DFT results

crystal & symmetry & case & method & remark & result \\
\hline
In2O3 & C2/m & -1.5% uniaxial strain along [100] & PBEsol & - & energy relative to the unstrained structure 0.878 meV atom⁻¹; uniaxial stress σ (positive in tension) -1.568 GPa \\
CdSe4Te2Zn5 & P31m, trigonal & (0001) plane strained biaxially by +1.6%, remaining dimensions unchanged & PET-MAD-S 1.6+D3(BJ) (machine-learned potential) & - & energy relative to the unstrained structure 5.034 meV atom⁻¹; average in-plane normal stress (+ tensile, − compressive) 1.936 GPa \\
AlCoMnTa & F-43m, cubic & (110) plane strained biaxially by +2.4% & PET-OMat-S+D3(BJ) (machine-learned potential) & - & energy relative to the unstrained structure 19.00 meV atom⁻¹; average in-plane normal stress (+ tensile, − compressive) 9.457 GPa \\
Br4NaTl3 & Cmmm, orthorhombic & +2% strain applied along the [010] axis & MACE-MPA-0 (machine-learned potential) & - & energy relative to the unstrained structure 1.362 meV atom⁻¹; uniaxial stress σ (positive in tension) 0.575 GPa \\
PdNi7Si8 & Cm & +2% biaxial strain in the (010) plane, other dimensions held & MACE-MPA-0 (machine-learned potential) & - & energy relative to the unstrained structure 10.57 meV atom⁻¹; average in-plane normal stress (+ tensile, − compressive) 6.442 GPa \\
cubic CaF2 & - & (110) plane strained biaxially by +2% & r2SCAN & - & energy relative to the unstrained structure 4.930 meV atom⁻¹; average in-plane normal stress (+ tensile, − compressive) 2.866 GPa \\
Hf3N4 & C2/m, monoclinic & (001) plane strained biaxially by -2.25% & PBEsol & - & energy relative to the unstrained structure 17.48 meV atom⁻¹; average in-plane normal stress (+ tensile, − compressive) -9.870 GPa \\
ScSb3Se6 & R-3m & -1% biaxial strain in the (0001) plane & r²SCAN+rVV10 & - & energy relative to the unstrained structure 1.830 meV atom⁻¹; average in-plane normal stress (+ tensile, − compressive) -1.073 GPa \\
Al3Bi2GaP2 & R3m, rhombohedral & (0001) plane strained biaxially by +1.5% & SG4 & - & energy relative to the unstrained structure 3.616 meV atom⁻¹; average in-plane normal stress (+ tensile, − compressive) 1.504 GPa \\
Cu2LuO4 & I41/a, tetragonal & -2% strain applied along the [001] axis & SevenNet-l3i5 (machine-learned potential) & - & energy relative to the unstrained structure 3.964 meV atom⁻¹; uniaxial stress σ (positive in tension) -5.936 GPa \\
HgSe2Te3Zn4 & R3m, rhombohedral & +1.2% strain applied along the [11-20] axis & Hartree-Fock & - & energy relative to the unstrained structure 0.832 meV atom⁻¹; uniaxial stress σ (positive in tension) 0.722 GPa \\
TeZn & F-43m, cubic & +1.5% strain applied along the [111] axis & rMS-RPBEl & - & energy relative to the unstrained structure 2.240 meV atom⁻¹; uniaxial stress σ (positive in tension) 1.508 GPa \\
Al6OsReU4 & P-3m1, trigonal & +4.5% strain applied along the [0001] axis & r2SCAN & doubtful & energy relative to the unstrained structure 20.31 meV atom⁻¹; uniaxial stress σ (positive in tension) 7.631 GPa \\
BeCd3S2Se2 & R3m, rhombohedral & (10-10) plane strained biaxially by +0.5% & PBEsol & - & energy relative to the unstrained structure 0.339 meV atom⁻¹; average in-plane normal stress (+ tensile, − compressive) 0.463 GPa \\
Hf2PtS5Se & P3m1 & +2% uniaxial strain along [1-100], other dimensions held & r²SCAN+D3(BJ)-ATM & - & energy relative to the unstrained structure 4.290 meV atom⁻¹; uniaxial stress σ (positive in tension) 3.123 GPa \\
Hg5MgS2Te4 & P3m1, trigonal & (0001) plane strained biaxially by -1.2% & TM & - & energy relative to the unstrained structure 1.962 meV atom⁻¹; average in-plane normal stress (+ tensile, − compressive) -0.813 GPa \\
NbO4Sb & Cmc21, orthorhombic & (001) plane strained biaxially by -1.6% & PBEsol & - & energy relative to the unstrained structure 4.925 meV atom⁻¹; average in-plane normal stress (+ tensile, − compressive) -3.620 GPa \\
Si2GeSn & Fmm2 & +1.5% uniaxial strain along [001], other dimensions held & PBE0 & doubtful: the k-mesh, or the interpolation on it, may be too coarse & energy relative to the unstrained structure 2.280 meV atom⁻¹; uniaxial stress σ (positive in tension) 2.148 GPa \\
HfCu2 & P6/mmm & +1.5% biaxial strain in the (0001) plane & SG4 & doubtful & energy relative to the unstrained structure 4.427 meV atom⁻¹ \\
Cu2ZnGeTe4 & I-42m & -1.5% uniaxial strain along [110] & MACE-MPA-0 (machine-learned potential) & - & energy relative to the unstrained structure 0.970 meV atom⁻¹; uniaxial stress σ (positive in tension) -0.729 GPa \\
SSe9Zr5 & P3m1, trigonal & (0001) plane strained biaxially by -3%, remaining dimensions unchanged & HSE06+D3 & doubtful: two programs disagree under rVV10 & energy relative to the unstrained structure 21.25 meV atom⁻¹ \\
GaAlB2N4 & Pm & -3% biaxial strain in the (010) plane & LDA & - & energy relative to the unstrained structure 33.36 meV atom⁻¹; average in-plane normal stress (+ tensile, − compressive) -22.45 GPa \\
B2 MnNi & Pm-3m, cubic & -1.6% strain applied along the [110] axis & PET-OMat-S (machine-learned potential) & - & energy relative to the unstrained structure 1.064 meV atom⁻¹; uniaxial stress σ (positive in tension) -1.551 GPa \\
GeMnZr & I4/mmm, tetragonal & +0.75% strain applied along the [001] axis & SevenNet-l3i5 (machine-learned potential) & - & energy relative to the unstrained structure 0.326 meV atom⁻¹; uniaxial stress σ (positive in tension) 0.845 GPa \\